DFT results

GFN1-xTB (tight binding) gives InAl₄PAs₄ (space group R3m, #160) a unit cell volume (hexagonal axes) of 675.7 Å³ and a number of formula units Z of 3.

DFT (PBEsol) gives CsLiNb₂O₆ (space group R32, #155) a volume of the conventional unit cell (hexagonal axes) of 389.6 Å³ and a number of atoms in the cell of 30.

r2SCAN meta-GGA gives Rb2PuTa2O7 (space group I4/mmm) a conventional cell volume of 361.0 Å³ and a number of atoms in the cell of 24.

DFT (PBE) gives AlRu (space group R3̄m, #166) a cell volume (hexagonal axes, 6 atoms) of 81.75 Å³ and a volume per atom of 13.62 Å³.

HSE06 hybrid DFT gives Ti₂MnRh₂AuAlGa (space group I2₁2₁2₁, #24) a conventional cell volume (Z = 4) of 451.0 Å³ and a volume per atom of 14.09 Å³.

DFT-LDA predicts that HfSe2 (space group P63/mmc) has a volume of the unit cell (Z = 2) of 141.2 Å³ and a volume per atom of 23.53 Å³.

vdW-DF-cx gives Tl₆TeS₂ (space group P31m, #157) a unit cell volume (Z = 1) of 271.8 Å³ and a volume per atom of 30.20 Å³.

MS-PBEl predicts that NaCl-type boron monoarsenide has a unit cell volume of 96.50 Å³, a number of atoms in the cell of 8 and a volume per atom of 12.06 Å³.